We ran r²SCAN and r²SCAN+U on LaCoTeO₆ (space group P312) (remark: signs depend on the cell's orientation) and found that its bare electronic contribution to r22 is -0.73 pm/V and its bare electronic contribution to r41 is 0.00 pm/V. We ran r2SCAN on RbIO2F2 (space group Pca21) (remark: signs depend on the cell's orientation) and found that its bare electronic contribution to r33 is 3.09 pm/V, its bare electronic contribution to r42 is 0.44 pm/V, its bare electronic contribution to r13 is 0.06 pm/V, its bare electronic contribution to r23 is 0.47 pm/V and its bare electronic contribution to r51 is 0.06 pm/V. We ran r2SCAN on BaZrGe2O7 (space group C2) (remark: signs depend on the cell's orientation) and found that its bare electronic contribution to r43 is -0.32 pm/V, its bare electronic contribution to r32 is -0.34 pm/V, its bare electronic contribution to r41 is 0.37 pm/V, its bare electronic contribution to r12 is 0.02 pm/V, its bare electronic contribution to r52 is 0.37 pm/V and its bare electronic contribution to r22 is 0.40 pm/V. We ran r2SCAN on YAgCr₂O₈ (space group I4̄) (remark: signs depend on the cell's orientation) and found that its bare electronic contribution to r51 is 2.65 pm/V, its bare electronic contribution to r13 is 2.44 pm/V, its bare electronic contribution to r63 is -0.17 pm/V and its bare electronic contribution to r41 is -0.19 pm/V. We ran r²SCAN and r²SCAN+rVV10 on Ag₃VTe₄ (space group P4̄3m) (remark: signs depend on the cell's orientation) and found that its bare electronic contribution to r41 is 0.08 pm/V. We ran r2SCAN on Cu₃VTe₂S₂ (space group Cmm2) (remark: signs depend on the cell's orientation) and found that its bare electronic contribution to r33 is 1.70 pm/V, its bare electronic contribution to r51 is -1.31 pm/V, its bare electronic contribution to r42 is 0.12 pm/V, its bare electronic contribution to r13 is -1.07 pm/V and its bare electronic contribution to r23 is 0.12 pm/V. When Ca₄Mg₃H₁₄ (space group P6̄2m) is calculated with r2SCAN (remark: signs depend on the cell's orientation), the bare electronic contribution to r11 is 0.16 pm/V. We ran r2SCAN on Cu₂B₂SeS₃ (space group C2) (remark: signs depend on the cell's orientation) and found that its bare electronic contribution to r12 is -0.29 pm/V, its bare electronic contribution to r52 is 0.46 pm/V, its bare electronic contribution to r32 is 0.47 pm/V, its bare electronic contribution to r63 is 0.48 pm/V, its bare electronic contribution to r61 is -0.28 pm/V and its bare electronic contribution to r43 is 0.49 pm/V. We ran r2SCAN on NaAg(NO2)2 (space group Fdd2) (remark: signs depend on the cell's orientation) and found that its bare electronic contribution to r23 is 2.90 pm/V, its bare electronic contribution to r13 is 1.93 pm/V, its bare electronic contribution to r42 is 3.39 pm/V, its bare electronic contribution to r33 is -0.79 pm/V and its bare electronic contribution to r51 is 1.52 pm/V. We ran r2SCAN on LaY₃Sc₄O₁₂ (space group Pm) (remark: signs depend on the cell's orientation) and found that its bare electronic contribution to r42 is 0.00 pm/V, its bare electronic contribution to r23 is 0.00 pm/V, its bare electronic contribution to r62 is 0.06 pm/V, its bare electronic contribution to r21 is 0.06 pm/V, its bare electronic contribution to r33 is -0.06 pm/V and its bare electronic contribution to r13 is 0.06 pm/V. We ran r2SCAN on MgZnF₄ (space group Pnc2) (remark: signs depend on the cell's orientation) and found that its bare electronic contribution to r23 is -0.06 pm/V, its bare electronic contribution to r51 is 0.04 pm/V, its bare electronic contribution to r42 is -0.06 pm/V, its bare electronic contribution to r13 is 0.04 pm/V and its bare electronic contribution to r33 is 0.08 pm/V. We ran r²SCAN and r²SCAN+rVV10 on BeCN₂ (space group Cm) (remark: signs depend on the cell's orientation) and found that its bare electronic contribution to r42 is -2.86 pm/V, its bare electronic contribution to r23 is -2.59 pm/V, its bare electronic contribution to r33 is 1.96 pm/V, its bare electronic contribution to r11 is -1.65 pm/V, its bare electronic contribution to r62 is 1.10 pm/V and its bare electronic contribution to r21 is 0.88 pm/V.